First-principles data

[r2SCAN meta-GGA] In₂IrRh in No. 225 (remark: elastically unstable): calculated density = 13.1 g/cc
[SCAN] NbBiO₄ in No. 5: calculated density = 5.00 g/cc; vs experiment: NbBiO4 (phase not stated): density 7.297 g/cm³ (from XRD lattice parameters)
[r2SCAN+rVV10] LiAl(SO₃)₂·10H₂O in No. 1: calculated density = 1.99 g/cc, energy above the convex hull of competing phases = 51 meV atom⁻¹, energy of cohesion = 3.88 eV/atom
[r2SCAN meta-GGA] Cs4Mg3Br4Cl6 in Cmce: calculated density = 3.45 g/cc, energy above the convex hull of competing phases = 5 meV atom⁻¹, energy of cohesion = 3.37 eV/atom